With r²SCAN, we obtain for CdCuO6Se2 [P21/c] a nearest neighbours (Se–O) of 1.69 Å, a nearest neighbours (Cu–O) of 1.91 Å and a nearest neighbours (Cd–O) of 2.29 Å.